Computed values

PtNiSi2 (Pmc21); PET-MAD-S 1.6 (machine-learned potential); conventional cell volume: 106.9 Å³; number of formula units Z: 2; volume per atom: 13.36 Å³
cubic TaTi₇C₈ (Fm3̄m, No. 225); r2SCAN meta-GGA; conventional cell volume: 656.6 Å³; number of formula units Z: 4; volume per atom: 10.26 Å³
YScTaNbO8 (P2); r2SCAN meta-GGA; conventional cell volume: 146.0 Å³; number of formula units Z: 1
SrCaMg (P-1); PET-OMat-S (machine-learned potential); conventional cell volume (6 atoms): 242.4 Å³
1T-ZrSe2 (P-3m1); DFT-LDA; conventional cell volume: 71.33 Å³; number of formula units Z: 1; volume per atom: 23.78 Å³
cubic W₂TiTa (Fm3̄m, No. 225); DFT (PBEsol); conventional cell volume (Z = 4): 256.3 Å³
orthorhombic HfSc₃GeSi₇ (Pmm2, No. 25); r2SCAN meta-GGA; conventional cell volume: 201.6 Å³; number of atoms in the cell: 12; volume per atom: 16.80 Å³
CsCl-type ZnMn; MACE-MPA-0 (machine-learned potential); conventional cell volume: 27.46 Å³; number of formula units Z: 1
monoclinic Sr₃Ge₂Sb₄ (Cc, No. 9); r²SCANh; conventional cell volume: 1190 Å³; number of formula units Z: 4
rhombohedral bismuth telluride (R3m, No. 160); r²SCAN+rVV10; conventional cell volume (hexagonal axes, 15 atoms): 531.6 Å³
monoclinic Zn₂Be₂TeSe₃ (Pm, No. 6); PET-MAD-S 1.6 (machine-learned potential); conventional cell volume: 169.8 Å³; number of formula units Z: 1; volume per atom: 21.22 Å³
tetragonal TiCu₂Li₂S₄ (I4̄2m, No. 121); HSE06 hybrid DFT; conventional cell volume (18 atoms): 342.9 Å³; volume per atom: 19.05 Å³
tetragonal GaIn₃Ag₄Ba₂ (P4̄m2, No. 115); PET-OMat-S (machine-learned potential) (remark: doubtful: it relaxed to a cell whose proportions differ from the given one's by over 8%); conventional cell volume: 272.7 Å³; number of formula units Z: 1
Pb2Hg3S4Se (Imm2); HSE06 hybrid DFT; conventional cell volume: 608.0 Å³; number of formula units Z: 2
hexagonal perovskite Nb₄Ba₅O₁₅; rev-vdW-DF2; conventional cell volume: 344.2 Å³; number of atoms in the cell: 24
hexagonal PdTiSi (P6̄m2, No. 187); HSE06 hybrid DFT; conventional cell volume: 43.57 Å³; number of formula units Z: 1; volume per atom: 14.52 Å³
orthorhombic Ag₂BaTeSe₄ (I222, No. 23); r²SCAN+rVV10; conventional cell volume (Z = 2): 453.8 Å³; volume per atom: 28.36 Å³
orthorhombic ordered Ga₀.₆Al₀.₄P₀.₈Sb₀.₂ (Imm2, No. 44); HSE06 hybrid DFT; conventional cell volume (20 atoms): 439.7 Å³
cubic Ca₄O₃ (P4̄3m, No. 215); DFT (PBEsol); conventional cell volume: 145.9 Å³; number of atoms in the cell: 7
hexagonal germania; revPBE+D3; conventional cell volume: 121.9 Å³; number of atoms in the cell: 9
hexagonal BiMg (P6̄m2, No. 187); DFT-LDA; conventional cell volume (2 atoms): 53.01 Å³; volume per atom: 26.50 Å³
OsBeSi (I4mm); r2SCAN meta-GGA; conventional cell volume (Z = 2): 67.74 Å³
monoclinic Co₂LiO₃ (C2/c, No. 15); MACE-MPA-0 (machine-learned potential); conventional cell volume: 443.1 Å³; number of formula units Z: 8; volume per atom: 9.231 Å³
monoclinic SnCa₃O₄ (C2/m, No. 12); r2SCAN meta-GGA; conventional cell volume (160 atoms): 2424 Å³